Within PET-OMAD-S (machine-learned potential), Li2AgF3 in P-3m1, trigonal (at p = 4.5 GPa) is found to have a volume per atom of 9 Å³ per atom. Within hybrid DFT (HSE06), the (100) facet of VOF in Pnma, orthorhombic (film thickness 10.5 Å) is found to have a net magnetization of 0.7 μB per atom. Within DFT (LDA), Cs3ReO4 in I-42m (remark: without LO-TO splitting) is found to have a highest optical phonon frequency at Γ of 863 cm-1. Within r2SCAN+rVV10, Y6TiF22 in P-1, triclinic is found to have a volume per atom of 13 Å³ per atom. Within DFT (r2SCAN), Sc4Pt2Ga5 in P2/m, monoclinic is found to have a 4p orbital population per Ga atom (occupied states) of 2.3 and an occupied Ga 4p band center relative to the Fermi level of -2.91 eV. Within hybrid DFT (HSE06), CsScS2 in C2/c, monoclinic is found to have a calculated bandgap of 3.6 eV. Within r2SCAN + spin-orbit coupling, C10H8O4N6 in P-1, triclinic is found to have a valence-band spin splitting Δv of 0.00 meV, a spin-splitting parameter α of the valence band of 0.00 eV Å, a conduction-band spin splitting of 0.00 meV and a linear spin-splitting coefficient of the conduction band of 0.00 eV Å. The (210) facet of ordered Ga0.25Al0.75Sb in P-43m, cubic (outermost layer a half layer of GaAl, subsurface 2 Sb) was studied in r2SCAN+rVV10, where its surface energy per unit area equals 1.0 J m-2. Within r2SCAN+U, Ba2MnO3 in C2/c is found to have a frequency-pressure slope of the highest phonon mode of 6.9 cm-1/GPa, a mode gamma of the highest-energy phonon of 0.83, a minimum mode Grüneisen parameter for frequencies at or above 50 cm-1 of 0.28 and a volumetric elastic modulus of 72 GPa. RbGdSeS in P2/m, monoclinic was studied in LC-ωPBE, where its net magnetization equals 1.8 μB per atom. Within DFT (r2SCAN), GeNb2O6 in R3m, rhombohedral is found to have a √⟨u²⟩ per Cartesian component for Ge at 0 K of 0.046 Å, a √⟨u²⟩ per Cartesian component for Nb at 0 K of 0.035 Å and a √⟨u²⟩ per Cartesian component for O at 0 K of 0.060 Å. Within DFT (r2SCAN), ZnWSiN4 in I212121, orthorhombic is found to have a ρ of 6.72 g/cm3, a decomposition energy ΔEd (compound minus competing phases) of 162 meV atom⁻¹ and an atomisation energy per atom of 5.34 eV per atom. CsLiPbBr4 in P21/m, monoclinic was studied in r2SCAN+rVV10, where its average net Bader charge per Cs atom equals 0.86 e, its average net Bader charge per Li atom equals 0.88 e, its average net Bader charge per Pb atom equals 1.23 e and its average net Bader charge per Br atom equals -0.74 e. Within r2SCAN+U shifted to the HSE06 gap, CaTiW(PO4)3 in Cc, monoclinic is found to have a calculated absorption threshold measured from the band-gap energy of 0.34 eV, a direct absorption onset at α = 10 μm⁻¹ of 4.48 eV, a direct-transition absorption coefficient α(589 nm) of 1.8 per μm and a limiting efficiency of a 0.5-micrometre-thick solar cell based on the direct absorption spectrum of 10.6 %. Within DFT (r2SCAN), the (21-30) facet of h-YInO3 (outermost layer a half layer of O, subsurface 0.5 In (out of YInO), a half layer of O, YIn0.5O2 (out of YInO3) and YInO3, from the bulk band edges) is found to have a CBM depth below vacuum of 3.3 eV. Within DFT (r2SCAN), SrCaMnTiO6 in P4mm, tetragonal is found to have an average manganese spin moment with its induced spin polarisation included of 2.94 μ_B. Within r2SCAN + spin-orbit coupling, p-type conduction in ordered Ga0.5Al1.5O3 in P-1, triclinic is found to have a peak τ-scaled power factor σS²/τ at 300 K of 10 ×10¹⁰ W/(m K² s), a peak τ-scaled power factor σS²/τ at 600 K of 22 ×10¹⁰ W/(m K² s) and a peak τ-scaled power factor σS²/τ at 900 K of 27 ×10¹⁰ W/(m K² s). Within r2SCAN+rVV10, Ag3CuIn4Te8 in P-4, tetragonal is found to have a 4d orbital population per Ag atom (occupied states) of 9.9, an occupied Ag 4d band center relative to the valence band maximum of -3.98 eV, a 3d orbital population per Cu atom (occupied states) of 9.8, an occupied Cu 3d band center relative to the valence band maximum of -2.00 eV, a 5s orbital population per In atom (occupied states) of 1.1 and an occupied In 5s band center relative to the valence band maximum of -6.28 eV. C2H6IBi in Pbca was studied in r2SCAN+D3(BJ), where its volume per atom equals 15 Å³ per atom. Within DFT (r2SCAN), La2Sc2CSb2 in I4/mmm, tetragonal is found to have a 5s orbital population per Sb atom (occupied states) of 1.5, an occupied Sb 5s band center relative to the Fermi level of -9.76 eV, a 5p orbital population per Sb atom (occupied states) of 3.8 and an occupied Sb 5p band center relative to the Fermi level of -3.01 eV. Within DFT (r2SCAN), ordered CaMg0.5Zn1.5Ag2 in P-4m2, tetragonal is found to have an electronic DOS at the Fermi energy of 0.41 per eV per atom. CsGd(CO3)2 in P-1, triclinic was studied in r2SCAN shifted to the HSE06 gap, where its direct absorption onset at α = 1 μm⁻¹ equals 6.76 eV, its calculated absorption threshold measured from the band-gap energy equals 0.08 eV, its direct absorption onset at α = 10 μm⁻¹ equals 7.91 eV, its direct-transition absorption coefficient α(589 nm) equals 0.00 per μm and its limiting efficiency of a 0.5-micrometre-thick solar cell based on the direct absorption spectrum equals 0.0 %. Within DFT (r2SCAN), La3NbO7 in Pnma (+2.4% biaxial strain in the (100) plane, other dimensions held) is found to have a mean nearest-neighbour distance of 2.179 Å, a minimum first-shell distance around O of 1.924 Å and a maximum distance from O to its first-shell neighbors of 2.512 Å. Within DFT (r2SCAN), substitutional In at the SiO2/Si(001) interface, Si site, dimer model (0.42×10¹⁴ cm⁻²) (remark: a nearly equal site gives another shift; includes band bending; an idealized interface; this method failed its lab check) is found to have a dopant-induced potential step at the SiO2/Si interface (positive when SiO2 bands rise relative to Si) of 0.21 eV.